DFT results

* Cs2Lu2Sb2S (I4/mmm): r²SCAN+rVV10 magnitude of the Lu quadrupole coupling constant 1406 MHz, maximum lutetium nuclear quadrupole resonance (NQR) frequency 271 MHz, Vzz(Sb) -7.47 ×10²¹ V/m², Sb-site field-gradient asymmetry parameter 0.00, magnitude of the Sb quadrupole coupling constant 98.0 MHz, maximum antimony nuclear quadrupole resonance (NQR) frequency 29.4 MHz
* magnesium germanium arsenide (I-42d): fully quasi-harmonic phonons in HSE06 (with r²SCAN's k-mesh correction) mean linear thermal expansivity at T = 300 K from fully quasi-harmonic HSE06 phonons 5.3 ppm/°C
* AgBiGe2Se4 (Cm): r²SCAN+D4 heat of formation -0.23 eV/atom
* SrY2F8 (C2): r2SCAN avg. Bader charge (Sr) 1.75 e, avg. Bader charge (Y) 2.41 e, avg. Bader charge (F) -0.82 e
* La2AuGe3 (C2/m): r2SCAN ε2^inter(0.5 eV) 26, ε2^inter(0.75 eV) 19, ε2^inter(1 eV) 21, ε2^inter(1.25 eV) 22, ε2^inter(1.5 eV) 24, ε2^inter(2 eV) 19
* Hf6SiBi2 (P-62m): r2SCAN optical dielectric constant (real part, 633 nm) 9.7, ε2 at 633 nm 29
* ScVCo (Imma): r2SCAN heat of formation -0.11 eV/atom
* K2SrZn2H8 (R-3m): r2SCAN magnitude of the Sr quadrupole coupling constant 37.6 MHz, maximum strontium nuclear quadrupole resonance (NQR) frequency 6.27 MHz, Vzz(Zn) -0.168 ×10²¹ V/m², Zn-site field-gradient asymmetry parameter 0.00, magnitude of the Zn quadrupole coupling constant 0.495 MHz, maximum zinc nuclear quadrupole resonance (NQR) frequency 0.148 MHz
* Y(0001)/CaF2(110) (fluorite type) interface: r²SCAN+rVV10 with HSE06 band edges n-type SBH 2.30 eV
* As2O5(100) [P2_12_12_1] covered by RbNdO2(10-14) [R-3m]: r²SCAN+rVV10 interfacial work of separation 1.29 J m⁻², shortest nearest-neighbor distance across the interface 2.42 Å, interface dipole barrier -3.02 eV
* orthorhombic erbium pentaphosphate: r2SCAN NN P–O separation 1.46 Å, NN Er–O separation 2.24 Å
* Zr3Fe2Ga4 (C2/m): r2SCAN Fermi-level density of states 0.46 per eV per atom
* FeScF6 (R-3): r²SCAN+U bulk/shear modulus ratio 0.55, longitudinal sound velocity 4.19 km/s, transverse wave speed cT 3.05 km/s, Debye velocity 3.30 km/s, characteristic Debye temperature Θ 407 K, minimum phonon thermal conductivity 0.99 W/(m·K)
* Na2H2SSe (Pm): WC (remark: doubtful) directional harmonic mean hole mass ⟨1/mh*⟩⁻¹ 0.697 m_0
* GaSeS (Pmna): PET-OMat-S (machine-learned potential) V/N 25.2 A^3/atom
* Ba2SbTe5 (I4mm): r²SCAN+rVV10 average imaginary part of the interband relative permittivity (800–2500 nm) 12